Within HSEsol, Cs4Ag2VPS8 in #1 is found to have a conventional cell volume (Z = 1) of 492.3 Å³.
Within HSE06+D3, GaAsHI in #156 is found to have a conventional cell volume of 94.92 Å³ and a number of formula units Z of 1.
scandium indium nitride (Sc7InN8) in #123 was studied in PBE0, where its conventional cell volume equals 183.4 Å³ and its number of formula units Z equals 1.
Within r²SCAN, IrTeO6 in #148 is found to have a conventional cell volume (hexagonal axes) of 271.0 Å³ and a number of formula units Z of 3.
ZrCd in P4/nmm was studied in r2SCAN+rVV10, where its conventional cell volume equals 86.04 Å³ and its number of formula units Z equals 2.
Within r²SCAN, calcium vanadium oxide (CaV3O8) in #12 is found to have a conventional cell volume of 320.7 Å³ and a number of atoms in the cell of 24.
Within r2SCAN+D4, Si2NCl7 in #1 is found to have a conventional cell volume of 291.0 Å³ and a number of atoms in the cell of 10.
Within rev-vdW-DF2, auric chloride in #14 is found to have a conventional cell volume (Z = 4) of 414.6 Å³.
cobalt hafnium sulfide (CoHfS3) in #164 was studied in r2SCAN+rVV10, where its conventional cell volume equals 205.8 Å³ and its number of atoms in the cell equals 10.
Within HSEsol, scandium bismuth sulfide (ScBiS2) in #15 is found to have a conventional cell volume (16 atoms) of 382.6 Å³.
Within PBEsol, the Sc-Co-Al-Ga compound ScCoAlGa in #36 is found to have a conventional cell volume of 243.2 Å³ and a number of formula units Z of 4.
the Sc-Pd-Zn compound Sc5Pd4Zn in #123 was studied in PBEsol, where its conventional cell volume equals 175.2 Å³ and its number of atoms in the cell equals 10.
Hg3SnSe2Br6 in #12 was studied in PBEsol, where its conventional cell volume (24 atoms) equals 761.3 Å³.
francium hafnium telluride (Fr4HfTe4) in #121 was studied in PBEsol, where its conventional cell volume equals 918.8 Å³, its number of formula units Z equals 2 and its volume per atom equals 51.04 Å³.
Within HSE06+D3(BJ), niobium titanium molybdenum sulfide (NbTiMoS6) in #156 is found to have a conventional cell volume (Z = 1) of 156.7 Å³.
Within r²SCAN, Li2CaPaF8 in I-4 is found to have a conventional cell volume (24 atoms) of 301.7 Å³.
Within PBE, lithium zinc antimonide in #216 is found to have a conventional cell volume (12 atoms) of 262.0 Å³.
lithium metaniobate in #127 was studied in LDA, where its conventional cell volume equals 110.1 Å³ and its number of atoms in the cell equals 10.
ScGe2SbSe2S3 in #8 was studied in PET-OMat-S (machine-learned potential), where its conventional cell volume equals 443.1 Å³ and its number of atoms in the cell equals 18.
Sc4PSe3 in #65 was studied in r²SCAN, where its conventional cell volume (Z = 2) equals 320.6 Å³.
TaCr2B4P in #187 was studied in r²SCAN, where its conventional cell volume equals 76.72 Å³ and its number of atoms in the cell equals 8.
Y2AlGaN4 in Pm was studied in PBE, where its conventional cell volume equals 237.0 Å³ and its number of atoms in the cell equals 16.
thorium rhodium phosphide (ThRhP) in #164 was studied in r²SCAN, where its conventional cell volume equals 118.2 Å³, its number of formula units Z equals 2 and its volume per atom equals 19.70 Å³.
Within r²SCAN, cesium thallium strontium bromide (Cs2TlSrBr5) in #36 is found to have a conventional cell volume (36 atoms) of 1516 Å³.